{"compound": "cubic Ni4PdTa", "space_group": "F-43m", "method": "r2SCAN", "formation enthalpy [eV/atom]": -0.31}
{"compound": "monoclinic Al2Ga4O9", "space_group": "C2/m", "method": "HSE06", "formation enthalpy [eV/atom]": -2.35}
{"compound": "orthorhombic PtSY2", "space_group": "Cmcm", "method": "r2SCAN", "formation enthalpy [eV/atom]": -1.80}
{"compound": "cubic CoIrZnZr", "space_group": "F-43m", "method": "MS-PBEl", "remark": "doubtful: it includes the strain energy of another functional's geometry", "formation enthalpy [eV/atom]": -0.47}
{"compound": "Hf3TiRu2", "space_group": "Amm2", "method": "r2SCAN", "formation enthalpy [eV/atom]": -0.52}
{"compound": "orthorhombic Mn3Ni2P3Rh", "space_group": "Amm2", "method": "r2SCAN", "formation enthalpy [eV/atom]": -0.66}
{"compound": "tetragonal Cl2IK7O2", "space_group": "I4/mmm", "method": "r2SCAN+rVV10", "formation enthalpy [eV/atom]": -1.64}
{"compound": "monoclinic Cl6H5IrO2", "space_group": "C2/c", "method": "r2SCAN+rVV10", "formation enthalpy [eV/atom]": -0.83}
{"compound": "PtBiTe", "space_group": "Pmn21", "method": "r2SCAN", "formation enthalpy [eV/atom]": -0.36}
{"compound": "triclinic Bi2O11Si4", "space_group": "P1", "method": "r2SCAN", "formation enthalpy [eV/atom]": -2.46}
{"compound": "trigonal S2Te7", "space_group": "P-3m1", "method": "r2SCAN+rVV10", "formation enthalpy [eV/atom]": 0.09}
{"compound": "rhombohedral ordered PbS0.6Se0.4", "space_group": "R-3m", "method": "BEEF-vdW", "formation enthalpy [eV/atom]": -0.62}
{"compound": "tetragonal HfNiPd", "space_group": "I4mm", "method": "r2SCAN+rVV10", "formation enthalpy [eV/atom]": -0.57}
{"compound": "monoclinic HfSbZr", "space_group": "C2/c", "method": "r2SCAN", "formation enthalpy [eV/atom]": -0.63}
{"compound": "rhombohedral CuSi64", "space_group": "R-3m", "method": "r2SCAN", "formation enthalpy [eV/atom]": 0.03}
{"compound": "orthorhombic AlBaZn2", "space_group": "Cmcm", "method": "PBEsol", "formation enthalpy [eV/atom]": -0.18}
{"compound": "trigonal Mg3SSe2", "space_group": "P3m1", "method": "r2SCAN-L", "formation enthalpy [eV/atom]": -1.45}
{"compound": "ScCrSi", "space_group": "P4/nmm", "method": "r2SCAN", "formation enthalpy [eV/atom]": -0.59}
{"compound": "tetragonal Cr2V3", "space_group": "I4/mmm", "method": "r2SCAN", "formation enthalpy [eV/atom]": 0.04}
{"compound": "orthorhombic O20Sn3Ti7", "space_group": "Cmmm", "method": "r2SCAN", "formation enthalpy [eV/atom]": -2.85}
{"compound": "rhombohedral Li4MgN2", "space_group": "R-3m", "method": "RPA@r2SCAN", "formation enthalpy [eV/atom]": -0.44}
{"compound": "tetragonal RhSnY2", "space_group": "P4/mmm", "method": "r2SCAN", "formation enthalpy [eV/atom]": -0.79}
{"compound": "tetragonal Co5Fe2Zn", "space_group": "I4/mmm", "method": "HSE06", "remark": "doubtful: it includes the strain energy of another functional's geometry", "formation enthalpy [eV/atom]": -0.24}
{"compound": "tetragonal OS6Sn2Sr2Zn", "space_group": "P-42_1m", "method": "r2SCAN", "formation enthalpy [eV/atom]": -1.42}